Simulation summary

| Compound | Symmetry | System | Theory | Remark | Result | measured |
|---|---|---|---|---|---|---|
| rhombohedral Bi₄CdGa₄Te | No. 160 | - | M06-SX | - | calculated Eg 0.00 eV | - |
| tetragonal Al₂RuSc₃ | No. 123 | - | DFT-r2SCAN | - | real part of the relative permittivity at 633 nm 6.0; Im(ε) at 633 nm 30 | - |
| rhombohedral MoS₆V₂ | No. 148 | - | DFT-HSE06 | doubtful: it includes the strain energy of another functional's geometry | formation energy -0.78 eV per atom | - |
| monoclinic I₆Pb₅S₂ | No. 12 | geometry optimized at the r²SCAN+rVV10 level | CAM-B3LYP | - | calculated lowest direct bandgap 4.97 eV | optical gap = 2.0 eV (approximate value, reflection spectra) |
| (100)-oriented monoclinic F₂MnO surface | No. 14 | half a plane of O termination above half a plane of O and F, from the bulk band edges | DFT-r2SCAN | - | surface electron affinity (EA) 5.52 eV | - |
| monoclinic O₄Sr₂V | No. 14 | - | r²SCAN+U | - | energy separation to the next valence band of the same spin 0.00 eV | - |
| orthorhombic NbSiV | No. 62 | - | DFT-r2SCAN | - | worst-axis ρ0λ 25.7 ×10⁻¹⁶ Ω m² | - |
| Ba2YInSe5 | Cmc21 | - | r²SCAN+rVV10 | - | elastic stiffness constant C44 20.2 GPa; elastic stiffness constant C55 33.8 GPa; elastic stiffness constant C66 25.7 GPa | - |
| triclinic CuH₂O₁₂Se₄Sr₂ | No. 2 | evaluated at temperature T = 300 K | DFT-r2SCAN | - | lattice contribution to the thermal conductivity parallel to a 2.4 W/mK; κL,b 1.9 W/mK | - |
| tetragonal AlIr₂Ti | No. 139 | - | DFT-r2SCAN | - | elastic stiffness constant C11 396 GPa; elastic stiffness constant C12 194 GPa; elastic stiffness constant C13 170 GPa; elastic stiffness constant C33 404 GPa; elastic stiffness constant C44 130 GPa; elastic stiffness constant C66 197 GPa | - |
| rhombohedral As₃SeTe₄Y₈ | No. 166 | - | r²SCAN+rVV10 | - | Fermi-level DOS including spin-orbit effects 0.33 per eV per atom | - |
| rhombohedral AtLaLi₂O₆ | No. 148 | - | DFT-r2SCAN | - | O 2p PDOS per atom integrated over occupied states 5.0; band center ε_2p − E_VBM of occupied O states -1.53 eV | - |
| AlGeO3 | P-31m | at 5 GPa | DFT-r2SCAN | - | min. optical phonon freq. at Γ (imag. as negative) 204.4 cm^-1; lattice thermal conductivity at 300 K, averaged over x, y and z 53.15 W/mK; lattice thermal conductivity κ⊥ (normal to c) at 300 K 60.41 W/mK; κL,c(300 K) 38.61 W/mK; mean κ_lat of the monoisotopic crystal at T = 300 K 55.29 W/mK | - |
| monoclinic Ba₂PdPt₂ | No. 15 | - | DFT-r2SCAN | - | real part of the relative permittivity at 633 nm 4.5; Im(ε) at 633 nm 15 | - |
| tetragonal Au₅MnSb | No. 123 | - | MACE-MPA-0 (machine-learned potential) | - | Voigt–Reuss–Hill shear modulus 16.87 GPa; modulus of elasticity (Hill average) 47.52 GPa; C11 101.8 GPa; C12 72.69 GPa; C13 80.30 GPa; C33 113.8 GPa | - |
| tetragonal Au₂BaS₂ | No. 141 | - | r²SCAN+rVV10 | - | κ_lat along the a axis at 300 K from the phonon Boltzmann equation in r2SCAN 1.78 W/mK; κph(300 K) parallel to b from the Peierls–Boltzmann equation at the r²SCAN level 1.78 W/mK; κL along c at 300 K (r2SCAN-BTE) 0.93 W/mK; phonon mean-free-path at a normalised accumulated thermal conductivity of 0.5 at 300 K (Peierls–Boltzmann equation, r²SCAN) 9.0 nm; average LTC at 300 K excluding isotope scattering, from r2SCAN Boltzmann transport calculations 1.50 W/mK; 4-phonon to total scattering rate ratio for heat-carrying modes (phonon BTE, r2SCAN, 300 K) 21.4 % | - |
| B1 SeZn | - | n-type conduction | HSE06 + spin-orbit coupling | - | Seebeck coefficient S at T = 600 K and doping concentration 1e+18 cm⁻³ 47 μV/K; Seebeck coefficient S at T = 600 K and doping concentration 1e+19 cm⁻³ 45 μV/K; Seebeck coefficient S at T = 600 K and doping concentration 1e+20 cm⁻³ 24 μV/K | - |
| triclinic F₄Rh₃ | No. 1 | - | DFT-r2SCAN | the magnetic order is undecided | magnetic moment per atom 0.03 μB/atom | - |
| Ti4Cr2Ge5 | Ibam | double counting: fixed, bands: pbesol, kelvin: 600 | PBEsol+DMFT at 600 K with a fixed double counting, paramagnetic | - | Eg (DMFT, paramagnetic) 0.0 eV; DMFT mass renormalization 1.44; γ_DMFT per f.u. 29.4 mJ/(mol K²); DMFT local moment m_loc on long timescales 0.76 μ_B; DMFT instantaneous local magnetic moment 2.18 μ_B | - |
| rhombohedral Cd₃HgSe₃Te | No. 160 | - | DFT-HSE06 | - | calculated Eg 0.97 eV | - |
| orthorhombic Hf₂In₃Sc₃ | No. 71 | - | DFT-r2SCAN | - | unscreened plasma frequency 2.48 eV; RMS Fermi velocity 2.95 ×10⁵ m/s; resistivity–mean free path product (ρλ) 25.5 ×10⁻¹⁶ Ω m²; lowest free-carrier plasma energy 1.24 eV; highest plasma frequency ωp in any direction 3.19 eV; product of resistivity and electron mean free path along the most favourable axis 17.3 ×10⁻¹⁶ Ω m² | - |
| TbTmH2Br4 | P-6m2 | - | r²SCAN+rVV10 shifted to the HSE06 gap | - | zero-frequency electronic refractive index 2.09; ε∞ 4.37; n at 589 nm 2.15; long-wavelength birefringence 0.070; refractive-index anisotropy at 589 nm 0.084; Vd 26 | - |
| BaBi3O4SeI | P4/nmm | gap: own, wavelength: 248, period: 100, width: 30, height: 150 | r²SCAN with the gap of VASP's r²SCAN, with independent particles | - | n (film, λ = 248 nm) 2.49; imaginary refractive index k of the film at 248 nm 1.82 | - |
| tetragonal MnSe₂Zn | No. 122 | - | DFT-HSE06 | - | calculated Eg 2.85 eV | - |